| Crystal | Symmetry | Method | Result | measured |
|---|---|---|---|---|
| BiSbTe₂S | R3m, rhombohedral | optB86b-vdW | density 6.70 g/cm³; energy above competing phases 0 meV/atom | - |
| Zn₃Se₃·8H₂O | P2₁, monoclinic | r2SCAN | density 2.83 g/cm³; energy above competing phases 23 meV/atom; cohesive energy 3.39 eV/atom | - |
| MgBeF₄ | I4̄, tetragonal | r2SCAN+rVV10 | density 1.72 g/cm³; energy above competing phases 144 meV/atom; cohesive energy 5.10 eV/atom | - |
| LiNiSb | P3̄m1, trigonal | PBEsol | density 6.31 g/cm³; states at Fermi level 0.47 per eV per atom | - |
| CoCrVO₅ | C2/c, monoclinic | r2SCAN | density 4.42 g/cm³; cohesive energy 5.48 eV/atom | - |
| Cs₂Mn₃S₄ | C222, orthorhombic | r2SCAN | density 3.91 g/cm³; cohesive energy 3.86 eV/atom | Cs2Mn3S4 (orthorhombic, Ibam): density 3.83 g/cm³ (single crystal, pycnometry) |
| Ba₂SrMoO₆ | P2₁/c, monoclinic | PBEsol | density 5.96 g/cm³ | - |
| Ge₂N₃H | Cmc2₁, orthorhombic | r2SCAN+rVV10 | density 4.58 g/cm³; cohesive energy 4.40 eV/atom | - |